Crystal & Symmetry & Case & Theory & Result \\
\hline
NaAgCdS2 & P3m1, no. 156 & - & DFT (PBEsol) & bulk modulus 38 GPa \\
CuCr2O6 & P-1, no. 2 & - & r²SCAN+U & theoretical band gap 0.7 eV \\
PdPt2Au9 & P4/mmm & - & DFT (r2SCAN) & field gradient Vzz (Pd) 0.02 ×10²¹ V/m² \\
Ta4CoSi & P4/mcc & - & DFT (r2SCAN) & unscreened plasma energy of free electrons 2.39 eV; least unscreened plasma energy over polarisations 2.18 eV; lowest plasmon 21.15 eV; sunlight absorbed by an opaque piece 44 %; daylight through a 10 nm film 17 %; width of hyperbolic range 0.00 eV \\
Tl3VCl6 & P21/c & - & r²SCAN+U+rVV10 & hole mass (at 4° from c) 1.5 m_e; hole mass (along b) 2.2 m_e; hole mass (at 4° from the normal to the bc plane) 10 m_e \\
Mg6Pd5As & Immm & - & DFT (r2SCAN) & states at the Fermi level per eV per atom of its element (Pd 4d) 0.16; states at the Fermi level per eV per atom of its element (As 4s) 0.029; states at the Fermi level per eV per atom of its element (As 4p) 0.42 \\
ZnCdAt4 & P2/m & - & r²SCAN+rVV10 & theoretical band gap 1.7 eV \\
LiBa2GaS4 & P2_1/m, no. 11 & (10-4) surface plane, terminated by a half layer of LiBa2GaS4, with LiBa2GaS4 beneath & r²SCAN+rVV10 & filled surface states above valence top 0.15 eV; tensile surface stress averaged over directions 0.2 N/m \\